Computed values

When BiLi₄O₆Rh (C2, #5) is calculated with r²SCAN, the atomic volume is 10.0 Å³ per atom. We ran r²SCAN on Bi2O3 (Pbcn) and found that its electric field gradient (EFG) Vzz at bismuth nuclei is -61.7 ×10²¹ V/m², its η of the EFG at Bi is 0.27, its Bi quadrupolar coupling constant CQ (absolute value) is 629 MHz and its Bi NQR frequency ν_NQR (highest line) is 104 MHz. We ran r²SCAN on NiPtRh₂ (P4/mmm, #123) and found that its heat of formation is -0.03 eV atom⁻¹. We ran HSE06 on I-42d CdSnP2(110) on P-4m2 AlGaAs2(112) [zincblende (110)], fit 3 (remark: not checked against measurements) and found that its valence band discontinuity ΔEv (positive if higher in CdSnP₂) is -0.06 eV and its conduction band discontinuity ΔEc (positive if higher in CdSnP₂) is -0.62 eV. When the Ta₅Si₃/Si(100) contact, with interfacial W is calculated with r²SCAN, the interface energy is 1.52 J/m². When NiTe₄Ti₂ (C2/m, #12) is calculated with r²SCAN, the heat of formation is -0.65 eV atom⁻¹. We ran r²SCAN on NdPdSn (P-62m, #189) and found that its mean Bader atomic volume of neodymium is 20.3 Å³, its mean Bader atomic volume of palladium is 23.6 Å³ and its mean Bader atomic volume of tin is 25.3 Å³. We ran HSE06 on the CdMgTe₄Zn₂(110) surface (I-42m, #121) (outermost layer Zn₂Te₂, subsurface MgCdTe₂, from the bulk band edges) and found that its surface EA is 3.70 eV. We ran r²SCAN on AlAuSr (P6₃/mmc, #194) and found that its Al quadrupolar coupling constant CQ (absolute value) is 12.9 MHz and its Al NQR frequency ν_NQR (highest line) is 3.88 MHz. When Fr₅O₆Pu (C2/m, #12) is calculated with r2SCAN+rVV10, the valence band effective density of states Nv at 300 K is 1.3e+20 cm^-3, the energy separation to the next valence band of the same spin is 0.00 eV and the energy offset to the valence-band maximum of the other spin channel is 0.04 eV. We ran r2SCAN with HSE06 band edges on the Sc_As defect in As₂H₄NO₇Sc (P2₁/c, #14) (Wyckoff 4e, x = 0.44, y = 0.63, z = 0.69) (remark: further charges may be stable; The perfect crystal gains by a distortion that a defect or a carrier set off in another calculation, so it is probably unstable at 0 K, and these numbers are for the undistorted form; From another starting structure this defect rearranged the whole cell, so a lower form exists, its energies are upper limits, and its levels may be wrong) and found that its number of unpaired electrons (q = 0) is 0.00, its number of unpaired electrons (q = -1) is 1 and its number of unpaired electrons (q = -2) is 0.00. When Au2B2Se3S (C2) is calculated with r²SCAN, the theoretical band-gap energy is 1.28 eV. When CaLa₂O₆Zr (R3, #146) is calculated with EV93, the theoretical band-gap energy is 4.60 eV. We ran HSEsol on HgPoSe₂ (C2/m, #12) and found that its theoretical band-gap energy is 0.85 eV. We ran r²SCAN on Na₇O₂₄P₇Y₂ (P2/c, #13) and found that its 4d-projected electron count per Y site in the occupied bands is 1.1, its band center ε_4d − E_VBM of occupied Y states is -3.31 eV, its 3p-projected electron count per P site in the occupied bands is 1.1, its band center ε_3p − E_VBM of occupied P states is -5.00 eV, its 2p-projected electron count per O site in the occupied bands is 5.0 and its band center ε_2p − E_VBM of occupied O states is -2.58 eV. When BaAgCrSe3 (P21/m) (at 300 K) is calculated with r²SCAN, the frequency ω at which the normalized cumulative κL reaches 50% is 27 1/cm and the frequency ω at which the normalized cumulative κL reaches 90% is 109 1/cm. We ran HSE06 on GeIrTe₄ (P2/m, #10) and found that its theoretical band-gap energy is 0.00 eV. We ran r2SCAN+rVV10 with HSE06 band edges on the v_O defect in anti-CdCl2-type cesium oxide (R-3m, #166) (remark: further charges may be stable) and found that its (+1/+2) level relative to the valence band maximum is 1.21 eV and its (+1/+2) level's depth below the conduction band minimum is 1.06 eV. We ran r²SCAN on CaLa2Rh2 (P4/mbm) and found that its maximum ρλ over the transport axes is 40.1 ×10⁻¹⁶ Ω m². When Li₃MnO₆Pt (C2, #5) is calculated with r²SCAN, the theoretical E_gap with SO coupling is 0.00 eV. When the Fe_Zn defect in stannite copper zinc silicon sulfide (I-42m, #121) is calculated with r2SCAN with HSE06 band edges (remark: further charges may be stable), the number of unpaired electrons (q = +1) is 5, the number of unpaired electrons (q = 0) is 4 and the number of unpaired electrons (q = -1) is 3. When Fe₂Mn₆N₉Nb (C2/m, #12) is calculated with r²SCAN, the highest magnetic moment on any atom is 3.36 μ_B, the Js is 0.00 T, the absolute spin polarisation at the Fermi level is 0.00 % and the energy change from FM to the most stable non-FM ordering is -54 meV per magnetic atom. When ClCoS (C2/m, #12) is calculated with r2SCAN+rVV10, the 3d-projected electron count per Co site in the occupied bands is 7.6, the band center ε_3d − E_VBM of occupied Co states is -1.53 eV, the 3p-projected electron count per S site in the occupied bands is 4.3, the band center ε_3p − E_VBM of occupied S states is -3.38 eV, the 3p-projected electron count per Cl site in the occupied bands is 5.4 and the band center ε_3p − E_VBM of occupied Cl states is -4.21 eV. When MgRhSi₂ (Cmcm, #63) is calculated with r²SCAN, the maximum ρλ over the transport axes is 22.4 ×10⁻¹⁶ Ω m².